DFT results

When ZnYbF4 (P2_1/c, monoclinic) is calculated with r2SCAN, the electrons per atom (filled shells, Yb 5d) is 0.9, the band centre from the Fermi level (filled shells, Yb 5d) is -7.39 eV, the electrons per atom (filled shells, Yb 4f) is 13.5, the band centre from the Fermi level (filled shells, Yb 4f) is -1.07 eV, the electrons per atom (filled shells, Zn 3d) is 10 and the band centre from the Fermi level (filled shells, Zn 3d) is -7.54 eV.
When (NH4)2Nd2(CO3)(C2O4)3·2H2O (P-1, triclinic) is calculated with r²SCAN+rVV10, the electrons per atom (filled shells, C 2p) is 1.8, the band centre from the valence band top (filled shells, C 2p) is -6.25 eV, the electrons per atom (filled shells, O 2p) is 4.7 and the band centre from the valence band top (filled shells, O 2p) is -3.27 eV.
When Pb2Ga2S5 (Pbca) is calculated with r2SCAN, the electrons per atom (filled shells, Pb 6s) is 1.9, the band centre from the valence band top (filled shells, Pb 6s) is -6.90 eV, the electrons per atom (filled shells, Pb 6p) is 1.4, the electrons per atom (filled shells, Ga 4s) is 1.0, the band centre from the valence band top (filled shells, Ga 4s) is -7.73 eV and the electrons per atom (filled shells, Ga 4p) is 1.7.
We ran r²SCAN+rVV10 on C13H17ClN2O3S (P-1) and found that its electrons per atom (filled shells, N 2p) is 3.4, its band centre from the valence band top (filled shells, N 2p) is -6.65 eV, its electrons per atom (filled shells, S 3p) is 4.4, its band centre from the valence band top (filled shells, S 3p) is -2.04 eV, its electrons per atom (filled shells, Cl 3p) is 5.2 and its band centre from the valence band top (filled shells, Cl 3p) is -3.51 eV.
We ran r2SCAN on Sn2Mg5Si2 (Cmce, orthorhombic) and found that its electrons per atom (filled shells, Sn 5s) is 1.8, its band centre from the Fermi level (filled shells, Sn 5s) is -7.32 eV, its electrons per atom (filled shells, Sn 5p) is 3.4, its band centre from the Fermi level (filled shells, Sn 5p) is -2.69 eV, its electrons per atom (filled shells, Si 3p) is 4.0 and its band centre from the Fermi level (filled shells, Si 3p) is -3.26 eV.
We ran r2SCAN on Sc6Ga2CN (Fm-3m) and found that its electrons per atom (filled shells, Sc 3d) is 1.7, its band centre from the Fermi level (filled shells, Sc 3d) is -2.30 eV, its electrons per atom (filled shells, Ga 4s) is 1.3, its band centre from the Fermi level (filled shells, Ga 4s) is -6.50 eV, its electrons per atom (filled shells, Ga 4p) is 2.9 and its band centre from the Fermi level (filled shells, Ga 4p) is -1.83 eV.
When VFe14Co (Cmmm) is calculated with r2SCAN, the electrons per atom (filled shells, V 3d) is 3.9, the band centre from the Fermi level (filled shells, V 3d) is -2.58 eV, the electrons per atom (filled shells, Fe 3d) is 6.8, the band centre from the Fermi level (filled shells, Fe 3d) is -2.39 eV, the electrons per atom (filled shells, Co 3d) is 7.8 and the band centre from the Fermi level (filled shells, Co 3d) is -2.59 eV.
When Ni2PdCu5 (C2/m) is calculated with r2SCAN, the electrons per atom (filled shells, Ni 3d) is 9.0, the band centre from the Fermi level (filled shells, Ni 3d) is -1.21 eV, the electrons per atom (filled shells, Pd 4d) is 9.5, the band centre from the Fermi level (filled shells, Pd 4d) is -3.19 eV, the electrons per atom (filled shells, Cu 3d) is 9.8 and the band centre from the Fermi level (filled shells, Cu 3d) is -2.79 eV.
When Al5AuPtSr (Imm2, orthorhombic) is calculated with r2SCAN, the electrons per atom (filled shells, Pt 5d) is 9.1, the band centre from the Fermi level (filled shells, Pt 5d) is -4.51 eV, the electrons per atom (filled shells, Au 5d) is 9.5, the band centre from the Fermi level (filled shells, Au 5d) is -6.25 eV, the electrons per atom (filled shells, Al 3p) is 2.3 and the band centre from the Fermi level (filled shells, Al 3p) is -3.69 eV.
We ran r2SCAN on Mo4VTi (C2/m, monoclinic) and found that its electrons per atom (filled shells, Ti 3d) is 2.8, its band centre from the Fermi level (filled shells, Ti 3d) is -1.61 eV, its electrons per atom (filled shells, V 3d) is 3.8, its band centre from the Fermi level (filled shells, V 3d) is -1.63 eV, its electrons per atom (filled shells, Mo 4d) is 5.3 and its band centre from the Fermi level (filled shells, Mo 4d) is -2.23 eV.
When Sr2La2MgMnO8 (P4/mmm) is calculated with r²SCAN+U, the electrons per atom (filled shells, O 2p) is 5.1 and the band centre from the valence band top (filled shells, O 2p) is -1.89 eV.
When GaIrY (Pnma, orthorhombic) is calculated with r2SCAN, the electrons per atom (filled shells, Y 4d) is 2.0, the band centre from the Fermi level (filled shells, Y 4d) is -2.55 eV, the electrons per atom (filled shells, Ir 5d) is 8.1, the band centre from the Fermi level (filled shells, Ir 5d) is -2.54 eV, the electrons per atom (filled shells, Ga 4s) is 1.2 and the band centre from the Fermi level (filled shells, Ga 4s) is -6.99 eV.
When Rb2UTaO6 (Fm-3m) is calculated with r²SCAN+U, the electrons per atom (filled shells, Ta 5d) is 2.3, the band centre from the valence band top (filled shells, Ta 5d) is -3.90 eV, the electrons per atom (filled shells, O 2p) is 4.8 and the band centre from the valence band top (filled shells, O 2p) is -2.53 eV.
We ran r²SCAN+rVV10 on C5H18B9N (P-1, triclinic) and found that its electrons per atom (filled shells, N 2p) is 3.5 and its band centre from the valence band top (filled shells, N 2p) is -6.59 eV.
We ran r2SCAN on NbO2 (P21/c) and found that its electrons per atom (filled shells, Nb 4d) is 2.8, its band centre from the valence band top (filled shells, Nb 4d) is -4.58 eV, its electrons per atom (filled shells, O 2p) is 4.9 and its band centre from the valence band top (filled shells, O 2p) is -5.12 eV.
We ran r²SCAN+rVV10 on C11H5AuCl2F5N (P-1, triclinic) and found that its electrons per atom (filled shells, C 2p) is 2.6, its band centre from the valence band top (filled shells, C 2p) is -5.13 eV, its electrons per atom (filled shells, Cl 3p) is 5.4, its band centre from the valence band top (filled shells, Cl 3p) is -1.52 eV, its electrons per atom (filled shells, F 2p) is 5.2 and its band centre from the valence band top (filled shells, F 2p) is -6.02 eV.